First-principles data

[r2SCAN+rVV10] monoclinic AuPCl₄ [P2₁/c]: average Bader volume of Au = 26.2 Å³, average Bader volume of P = 9.7 Å³, average Bader volume of Cl = 29.9 Å³
[r2SCAN+U+rVV10] scacchite (manganese chloride): average Bader volume of Mn = 11.2 Å³, average Bader volume of Cl = 28.6 Å³
[r2SCAN meta-GGA] Hf4TiZn5 [P4/mmm]: average Bader volume of Hf = 16.6 Å³, average Bader volume of Ti = 12.3 Å³, average Bader volume of Zn = 18.6 Å³
[r2SCAN+rVV10] Rb2TlSbCl6 [P21/c]: average Bader volume of Rb = 28.7 Å³, average Bader volume of Tl = 31.0 Å³, average Bader volume of Sb = 18.4 Å³, average Bader volume of Cl = 35.2 Å³
[r2SCAN meta-GGA] Li5TcO5 [C2/m]: average Bader volume of Li = 3.1 Å³, average Bader volume of Tc = 9.5 Å³, average Bader volume of O = 15.4 Å³
[r2SCAN meta-GGA] tetragonal AlInMgO₄ [P4₁22]: average Bader volume of Mg = 4.5 Å³, average Bader volume of In = 11.0 Å³, average Bader volume of Al = 3.8 Å³, average Bader volume of O = 14.1 Å³
[r2SCAN meta-GGA] Mg3WPd12 [P4/mmm]: average Bader volume of Mg = 5.4 Å³, average Bader volume of W = 13.7 Å³, average Bader volume of Pd = 17.7 Å³
[r2SCAN meta-GGA] La2Co2In2C [C2/m]: average Bader volume of La = 23.1 Å³, average Bader volume of Co = 17.3 Å³, average Bader volume of In = 26.1 Å³, average Bader volume of C = 13.3 Å³
[r2SCAN meta-GGA] rhombohedral RhNi₂CoSc₄ [R3̄m]: average Bader volume of Sc = 10.7 Å³, average Bader volume of Co = 20.6 Å³, average Bader volume of Ni = 20.0 Å³, average Bader volume of Rh = 24.7 Å³
[r2SCAN meta-GGA] TlCe2CuS4 [Cmcm]: average Bader volume of Tl = 30.8 Å³, average Bader volume of Ce = 20.4 Å³, average Bader volume of Cu = 13.9 Å³, average Bader volume of S = 29.4 Å³
[r2SCAN meta-GGA] rhombohedral Ga₄Au₂PtCa [R3̄m]: average Bader volume of Ca = 13.9 Å³, average Bader volume of Pt = 23.1 Å³, average Bader volume of Au = 28.8 Å³, average Bader volume of Ga = 15.7 Å³
[r2SCAN+rVV10] Sr3CaSb2 [Immm]: average Bader volume of Sr = 23.1 Å³, average Bader volume of Ca = 18.3 Å³, average Bader volume of Sb = 58.3 Å³
[r2SCAN meta-GGA] orthorhombic Al₅Ir₂La [Immm]: average Bader volume of La = 22.6 Å³, average Bader volume of Ir = 38.4 Å³, average Bader volume of Al = 9.8 Å³
[r2SCAN meta-GGA] orthorhombic Ca₂GeN [Cmcm]: average Bader volume of Ca = 13.7 Å³, average Bader volume of Ge = 31.4 Å³, average Bader volume of N = 19.6 Å³
[r2SCAN meta-GGA] orthorhombic Ca₃SiO [Imma]: average Bader volume of Ca = 14.1 Å³, average Bader volume of Si = 46.3 Å³, average Bader volume of O = 15.2 Å³
[r2SCAN+U+rVV10] monoclinic SnTiCsBr₆ [C2]: average Bader volume of Cs = 40.5 Å³, average Bader volume of Ti = 10.6 Å³, average Bader volume of Sn = 25.3 Å³, average Bader volume of Br = 39.7 Å³